compound & symmetry & case & method & remark & result & experiment \\
\hline
monoclinic Ti₂Mo₃Al₅ & P2₁/m & - & r2SCAN & - & magnetic moment per atom 0.0 μB per atom & - \\
monoclinic Nb₃VSe₁₀ & Pm & - & r²SCAN+D3(BJ) & - & ρ 5.190 g/cm3; average distance from each atom to its closest neighbor 2.371 angstrom; unit-cell parameter a 8.136 angstrom; cell parameter along the b axis 4.909 angstrom; lattice parameter c 8.970 angstrom; ∠(a, c) of the conventional cell 91.42 degrees & - \\
orthorhombic YCuS₂ & Pnma & - & r2SCAN & - & ωLO,max 374 cm-1 & - \\
orthorhombic TiOBr & Pmmn & evaluated at temperature T = 600 K & r²SCAN+U+rVV10 & - & κL 4.2 W/mK; kL (no isotope scattering) 4.2 W/mK; κL at 100 nm grain size 3.5 W/mK; thermal diffusivity α (lattice only) 2.0 mm²/s; volumetric heat capacity at constant volume 2.10 MJ/(m³ K); heat-capacity-weighted anharmonic linewidth-to-frequency ratio in percent 4.8 & - \\
zinc-blende GaN & F-43m & -2.4% uniaxial strain along [110] & LDA & - & average ε∞ 5.887; orientationally averaged refractive index in the long-wavelength limit 2.426 & unstrained GaN (zinc blende, F-43m): electronic permittivity = 5.35 (single crystal, 300 K); unstrained GaN (zincblende, F-43m): refractive index = 2.5 (at 413 nm) \\
beta-Si₃N₄ & P6₃/m & evaluated at temperature T = 300 K & r2SCAN & - & median phonon mean free path for heat conduction 240 nm; median vg of heat-carrying phonons 5.8 km s⁻¹; τ_median of heat-conducting phonons 42 ps & - \\
BaGa2Si2O8 & C2/c & Ga on Si's site, site 8f at 0.14 0.07 0.9 & r²SCAN with HSE06 band edges & - & (−1/0) CTL above the VBM 1.97 eV; (−1/0) CTL below the CBM 4.03 eV & - \\
trigonal Hf₂ZrSe₄Te₂ & P3m1 & - & rVV10 & - & electronic DOS in a window of about ±0.2 eV centered on the Fermi energy 0.222 states/eV per atom & - \\
hexagonal ScAl₃C₃ & P6₃/mmc & Zr replacing Sc (Zr_Sc), optimal growth conditions for forming the defect & r²SCAN with HSE06 band edges & - & formation energy (EF = Eg/2) -0.21 eV & - \\
CuScS2 & P3m1 & at 600 K & r2SCAN & - & phonon frequency below which 50% of the heat is carried 43 cm-1; phonon frequency below which 90% of the heat is carried 146 cm-1 & - \\
tetragonal NbSn₂(101) surface & I4/mcm & film 8.6 angstroms in thickness & LDA & doubtful: it includes the strain energy of another functional's geometry & surface energy σ 1.3 J/m^2 & - \\
trigonal La₃Ga₃Al₂SnO₁₄ & P321 & - & r²SCAN shifted to the HSE06 gap & - & direct absorption edge (α = 1 μm⁻¹) 5.74 eV; computed absorption onset energy minus bandgap 0.21 eV; direct absorption edge (α = 10 μm⁻¹) 6.26 eV; coefficient of direct absorption for 589 nm light 0.00 per μm; maximum theoretical PV efficiency for a 0.5-micrometer-thick absorber (direct absorption only) 0.0 % & - \\